We ran DFT (r2SCAN) on Al4GaSb5 [#44] and found that its conventional cell volume is 586.8 Å³ and its number of atoms in the cell is 20.
When AgPdZn3 [#15] is calculated with DFT (PBEsol), the conventional cell volume is 288.2 Å³, the number of atoms in the cell is 20 and the volume per atom is 14.41 Å³.
We ran DFT (r2SCAN) on Bi2MnPb3O9 [#164] and found that its conventional cell volume is 214.8 Å³, its number of atoms in the cell is 15 and its volume per atom is 14.32 Å³.
We ran r2SCAN+rVV10 on GaZr2N [#194] and found that its conventional cell volume (8 atoms) is 127.9 Å³.
We ran r2SCAN+rVV10 on C12H8F3N3O [#2] and found that its conventional cell volume is 513.0 Å³ and its number of atoms in the cell is 54.
When Ga2Y2Ge2N [#139] is calculated with PET-OMat-S (machine-learned potential), the conventional cell volume is 266.2 Å³, the number of formula units Z is 2 and the volume per atom is 19.01 Å³.
We ran DFT (r2SCAN) on BaSi2O2N2 [#36] and found that its conventional cell volume is 371.6 Å³, its number of formula units Z is 4 and its volume per atom is 13.27 Å³.
When BiCa3Cl3 [#221] is calculated with DFT (r2SCAN), the conventional cell volume is 216.4 Å³ and the number of formula units Z is 1.
We ran r2SCAN+D4 on CdCs2Ge3S8 [#19] and found that its conventional cell volume is 1607 Å³ and its number of atoms in the cell is 56.
We ran DFT (r2SCAN) on Hf3TiIr4 [Imm2] and found that its conventional cell volume is 268.1 Å³ and its number of formula units Z is 2.
When InGaAl2O6 [R3] is calculated with DFT (PBEsol), the conventional cell volume (hexagonal axes, 30 atoms) is 294.6 Å³.
When RuRh [C2] is calculated with DFT (r2SCAN), the conventional cell volume is 163.7 Å³, the number of formula units Z is 6 and the volume per atom is 13.64 Å³.
When SiO2 [Cmce] is calculated with BKS (force field), the conventional cell volume (48 atoms) is 841.2 Å³.
When RhScTe [#216] is calculated with hybrid DFT (HSE06), the conventional cell volume (12 atoms) is 244.6 Å³.
When Mn2LuGe2 [#139] is calculated with DFT (r2SCAN), the conventional cell volume is 172.5 Å³ and the number of atoms in the cell is 10.
We ran DFT (r2SCAN) on pyrochlore La2Ti2O7 [Fd-3m] and found that its conventional cell volume (88 atoms) is 1133 Å³.
When Au5Ta [#12] is calculated with DFT (LDA), the conventional cell volume (Z = 2) is 201.4 Å³.
We ran hybrid DFT (HSE06) on Ga2GeSe [#122] and found that its conventional cell volume is 384.4 Å³ and its number of formula units Z is 4.
We ran DFT (r2SCAN) on NiCaO3 [#221] and found that its conventional cell volume (Z = 1) is 51.25 Å³.
When Li2TlAsBr6 [R-3] is calculated with GAM, the conventional cell volume (hexagonal axes, 30 atoms) is 1006 Å³.
When InGaY2N4 [#8] is calculated with DFT (LDA), the conventional cell volume (16 atoms) is 203.0 Å³ and the volume per atom is 12.69 Å³.
When Li7Si2 [R-3m] is calculated with DFT (r2SCAN), the conventional cell volume (hexagonal axes, 27 atoms) is 387.7 Å³.
When Cu2Co [#164] is calculated with revPBE, the conventional cell volume is 35.74 Å³ and the number of atoms in the cell is 3.
When Ge2SnS2Te [#8] is calculated with HSEsol, the conventional cell volume is 281.1 Å³ and the number of atoms in the cell is 12.
When CaAgAs [P63/mmc] is calculated with DFT (PBEsol), the conventional cell volume (6 atoms) is 130.0 Å³.
We ran DFT (r2SCAN) on Eu2KSi4O10F [#14] and found that its conventional cell volume is 1038 Å³ and its number of atoms in the cell is 72.
When Pt3TeSe5 [#146] is calculated with HSE06+D3(BJ), the conventional cell volume (hexagonal axes) is 532.4 Å³ and the number of atoms in the cell is 27.
When CdBeSSe [#156] is calculated with PET-OMAD-S (machine-learned potential), the conventional cell volume (Z = 1) is 82.34 Å³.
When rhombohedral graphite (C) is calculated with r2SCAN+D3, the conventional cell volume (hexagonal axes) is 52.86 Å³ and the number of atoms in the cell is 6.
When RuLa2C [#71] is calculated with DFT (r2SCAN), the conventional cell volume is 217.9 Å³ and the number of formula units Z is 2.
When In2MgLu [#139] is calculated with DFT (r2SCAN), the conventional cell volume (Z = 2) is 187.2 Å³.
When AuCoMg4Li2 [#166] is calculated with DFT (PBEsol), the conventional cell volume (hexagonal axes, Z = 3) is 392.3 Å³ and the volume per atom is 16.35 Å³.